Calculated properties

With PET-OMat-S (machine-learned potential), we obtain for GaAlN2 in R3m a volume of the unit cell (hexagonal axes) of 268.8 Å³ and a number of formula units Z of 6.